compound; space group; case; method; film's refractive index n at 228 nm; film's extinction coefficient k at 228 nm
RbCrUO6; P21/c; gap: HSE06, wavelength: 228, period: 92, width: 28, height: 138; r2SCAN+U with the gap of HSE06, with independent particles; 2.08; 0.71